{"compound": "orthorhombic AgPdCrO4", "space_group": "No. 74", "method": "r²SCAN+U", "vibrational entropy (50 K) [J/(mol K)]": 11.2, "vibrational entropy (100 K) [J/(mol K)]": 35.7, "vibrational entropy (200 K) [J/(mol K)]": 87.5, "vibrational entropy (298 K) [J/(mol K)]": 134.4, "vibrational entropy (600 K) [J/(mol K)]": 239.4, "vibrational entropy (1000 K) [J/(mol K)]": 324.8}
{"compound": "amorphous iron-cobalt-phosphorus (66 at.% Fe, 23 at.% Co and 11 at.% P)", "method": "r²SCAN", "remark": "a learned potential made the glass; some cells are partly ordered", "vibrational entropy at 300 K [k_B per atom]": 3.45, "zero-point energy [meV/atom]": 38.6}
{"compound": "Heusler Ni2ZrGa", "lab value": "Sommerfeld coefficient = 17.32 mJ/(mol K²) (Heusler)", "method": "r²SCAN", "energy above hull [meV/atom]": 66, "cohesive energy [eV/atom]": 5.00, "states at Fermi level [per eV per atom]": 0.80, "unenhanced Sommerfeld coefficient [mJ/(mol K²)]": 7.56, "density [g/cm³]": 8.30}
{"compound": "orthorhombic Nb3Co4B7", "space_group": "No. 63", "method": "r²SCAN", "energy above hull [meV/atom]": 7, "cohesive energy [eV/atom]": 6.39, "states at Fermi level [per eV per atom]": 0.37, "unenhanced Sommerfeld coefficient [mJ/(mol K²)]": 12.2, "density [g/cm³]": 7.62}
{"compound": "Cu3Sn-based alloy with site fractions of 3/30 Au on the Cu sublattice and 5/10 Sb on the Sn sublattice", "method": "r²SCAN", "remark": "it fails the test of stability", "volume change on forming from the elements [%]": -9.87, "heat of formation [eV/atom]": 0.0466, "energy above competing phases [eV/atom]": 0.0820}
{"compound": "spinel MgSc2Te4", "method": "r²SCAN+rVV10", "vibrational entropy (50 K) [J/(mol K)]": 44.1, "vibrational entropy (100 K) [J/(mol K)]": 111.3, "vibrational entropy (200 K) [J/(mol K)]": 210.0, "vibrational entropy (298 K) [J/(mol K)]": 275.1, "vibrational entropy (600 K) [J/(mol K)]": 394.1, "vibrational entropy (1000 K) [J/(mol K)]": 483.0}
{"compound": "cubic Rb4HCl3", "space_group": "No. 221", "method": "GGA-PBEsol", "mean electronic relative permittivity": 2.500, "mean linear thermal expansion coefficient at 300 K [10⁻⁶/K]": 42.32, "mean Grüneisen parameter at 300 K": 1.719, "heat capacity at constant pressure at 300 K [J/(mol K)]": 202.56, "entropy at 298.15 K [J/(mol K)]": 361.92, "long-wavelength refractive index (mean over directions)": 1.581}
{"compound": "orthorhombic ScZnGaSi", "space_group": "No. 47", "method": "r²SCAN", "energy above hull [meV/atom]": 84, "cohesive energy [eV/atom]": 3.65, "states at Fermi level [per eV per atom]": 0.38, "unenhanced Sommerfeld coefficient [mJ/(mol K²)]": 3.56, "density [g/cm³]": 5.40}
{"compound": "tetragonal Ti3P", "space_group": "No. 82", "lab value": "Ti3P (P42/n): density = 4.64 g/cm³ (X-ray)", "method": "r²SCAN", "energy above hull [meV/atom]": 16, "cohesive energy [eV/atom]": 5.27, "states at Fermi level [per eV per atom]": 0.62, "unenhanced Sommerfeld coefficient [mJ/(mol K²)]": 5.88, "density [g/cm³]": 4.72}
{"compound": "triclinic ZnGaAlTeSe3", "space_group": "No. 1", "method": "r²SCAN+rVV10", "vibrational entropy (50 K) [J/(mol K)]": 33.6, "vibrational entropy (100 K) [J/(mol K)]": 91.7, "vibrational entropy (200 K) [J/(mol K)]": 184.1, "vibrational entropy (298 K) [J/(mol K)]": 246.4, "vibrational entropy (600 K) [J/(mol K)]": 364.0, "vibrational entropy (1000 K) [J/(mol K)]": 452.2}
{"compound": "orthorhombic NiPd14Te", "space_group": "No. 38", "method": "r²SCAN", "energy above hull [meV/atom]": 49, "cohesive energy [eV/atom]": 4.05, "states at Fermi level [per eV per atom]": 1.20, "unenhanced Sommerfeld coefficient [mJ/(mol K²)]": 45.3, "density [g/cm³]": 11.51, "formation energy with spin-orbit coupling [eV/atom]": -0.032}
{"compound": "rhombohedral Co3AsO8", "space_group": "No. 166", "system": "at 5 GPa", "method": "PBEsol+DMFT", "electronic heat capacity coefficient γ [mJ/(mol K²)]": 111.67}
{"compound": "tetragonal LaNiAlN", "space_group": "No. 129", "method": "r²SCAN", "energy above hull [meV/atom]": 108, "cohesive energy [eV/atom]": 5.24, "states at Fermi level [per eV per atom]": 0.37, "unenhanced Sommerfeld coefficient [mJ/(mol K²)]": 3.52, "density [g/cm³]": 6.15}
{"compound": "tetragonal Co2AgAl", "space_group": "No. 123", "method": "PBEsol+DMFT", "electronic heat capacity coefficient γ [mJ/(mol K²)]": 49.60}
{"compound": "tetragonal HfVPt6", "space_group": "No. 123", "method": "r²SCAN", "energy above hull [meV/atom]": 16, "cohesive energy [eV/atom]": 6.46, "states at Fermi level [per eV per atom]": 0.47, "unenhanced Sommerfeld coefficient [mJ/(mol K²)]": 8.88, "density [g/cm³]": 18.75, "formation energy with spin-orbit coupling [eV/atom]": -0.799}
{"compound": "rhombohedral Sc2SeS", "space_group": "No. 166", "method": "r²SCAN", "energy above hull [meV/atom]": 41, "cohesive energy [eV/atom]": 5.36, "states at Fermi level [per eV per atom]": 0.48, "unenhanced Sommerfeld coefficient [mJ/(mol K²)]": 4.52, "density [g/cm³]": 4.39}